Calculated properties

| formula | space group | system | theory | result |
|---|---|---|---|---|
| Heusler Au2HoIn | - | - | r²SCAN | imaginary part of the interband dielectric function at 3 eV 5.6; imaginary part of the interband dielectric function at 5 eV 6.7 |
| rhombohedral MgSe2 | No. 166 | +3.6% biaxial (0001) strain at constant perpendicular cell length | r²SCAN | lowest optical-branch frequency at the BZ center (negative for an imaginary mode) 85.55 cm^-1 |
| triclinic Co2Pd2Pt5 | No. 2 | - | r²SCAN | absolute local spin moment on Co including SOC 2.28 μB; absolute local spin moment on Pd including SOC 0.29 μB; absolute local spin moment on Pt including SOC 0.35 μB; net spin magnetisation including spin-orbit coupling 6.62 μB per formula unit |
| ZnTe | F-43m | interstitial Mo | r²SCAN+rVV10 with HSE06 band edges | emission FWHM at 300 K for hole capture in charge state 0 0.24 eV |
| Ta5GeB2 | I4/mcm | (001) surface | BEEF-vdW, on RPBE's structures | ΔE_ads of H* (DFT, BEEF-vdW) -1.10 eV |
| P-6m2 WC(11-20) on Pnma Ca2GeO4(010) | - | - | r²SCAN+rVV10 | smallest cross-interface atomic separation 2.06 Å; interfacial dipole energy 2.61 eV |
| orthorhombic Sc7Si2Te2 | No. 44 | - | r²SCAN | mass density 4.26 g/cm3 |
| orthorhombic AsTa | No. 63 | - | SevenNet-0 (machine-learned potential) | B0 183 GPa |
| ErOs2 | P63/mmc | - | r²SCAN | mean atomic volume 18 A^3/atom |
| rhombohedral NbO24P6Ti3V2 | No. 146 | - | r²SCAN+U | G 58.1 GPa; Young's modulus E 152 GPa; Poisson ratio 0.31; mass density 3.33 g/cm3; K 133 GPa; universal anisotropy index A^U 0.07 |
| CoAsS | P213 | - | r²SCAN | max. thickness-shear k² 0.1 %; max. e31,f (clamped film) 0.14 C/m2; largest piezoelectric energy harvesting (PEH) figure of merit 0.1 GPa |
| Ba5PbNb2S10 | Fmm2 | - | r²SCAN | mass density 4.66 g/cm3; decomposition energy (negative if stable) 94 meV atom⁻¹; E_coh 4.85 eV per atom; electronic DOS g(EF) 0.13 per eV per atom |
| triclinic In2O5P | No. 2 | - | r²SCAN | 2p-projected electron count per O site in the occupied bands 4.9; DOS-weighted average of E − E_VBM over occupied O 2p states -3.57 eV |
| cubic Au3Sb4Y3 | No. 220 | - | HSE | net magnetization 0.0 μB/atom |
| orthorhombic In3Pd5 | No. 55 | - | r²SCAN | G 35 GPa; Young's modulus E 96 GPa |
| orthorhombic AgCaPdSr | No. 38 | - | r²SCAN | shortest Pd–Ag bond length 2.80 Å; shortest Ca–Ag bond length 3.12 Å; shortest Sr–Pd bond length 3.17 Å |